1. B6As5Sb [Cm], +2% biaxial strain in the (001) plane: GFN1-xTB (tight binding) hole effective mass (harmonic mean over directions) 0.202 m₀, strain energy per atom 10.31 meV/atom, mean in-plane normal stress in the tension-positive convention 5.877 GPa
2. CaTiBr5 [C2/c]: r²SCAN (remark: doubtful) hole effective mass (harmonic mean over directions) 4.550 m₀
3. InPO [C2/m]: HSE06+D3(BJ) (remark: doubtful) hole effective mass (harmonic mean over directions) 0.603 m₀
4. C2N4O4S3 [C2/c], at 4.5 GPa: optB88-vdW hole effective mass (harmonic mean over directions) 2.264 m₀
5. KLiWO4 (lithium potassium tungstate) [I-4]: PBEsol (remark: doubtful) hole effective mass (harmonic mean over directions) 5.529 m₀
6. PbMgS2 [P3m1], at 8 GPa: AM05 hole effective mass (harmonic mean over directions) 0.526 m₀
7. InGaS2 [Pmn21]: LDA hole effective mass (harmonic mean over directions) 0.396 m₀, Voigt–Reuss–Hill shear modulus 28.44 GPa, Hill-averaged Young's modulus 70.24 GPa, Voigt-Reuss-Hill Poisson ratio ν_VRH 0.235, longitudinal sound velocity vl (polycrystalline) 4.018 km s⁻¹
8. InAl5As3P3 [P3m1], -2.25% uniaxial strain along [11-20]: GLLB-SC hole effective mass (harmonic mean over directions) 0.321 m₀
9. alpha-quartz silica, +4.5% shear strain between [0001] and [11-20]: MVS hole effective mass (harmonic mean over directions) 2.574 m₀
10. Al5PAs3Sb [Imm2]: PBEsol (remark: doubtful) hole effective mass (harmonic mean over directions) 0.260 m₀
11. Ga3AlAsSb3 [Pmm2]: rSCAN hole effective mass (harmonic mean over directions) 0.109 m₀
12. C8H32B6CrO2 [P21/c], at 6 GPa: r2SCAN+rVV10 (remark: not the ground state; doubtful: the run may have ended in a false, metastable or unconverged electronic or spin state) hole effective mass (harmonic mean over directions) 7.112 m₀, maximum spin magnetic moment on a single atom 1.583 Bohr magnetons